DFT results

compound  symmetry  functional  result
ClHfS2Tl  P2_1/m  r2SCAN+rVV10  unit cell volume (10 atoms) 257.3 Å³
PTe2Ti2  P-3m1  rev-vdW-DF2  unit cell volume 109.9 Å³; number of atoms in the cell 5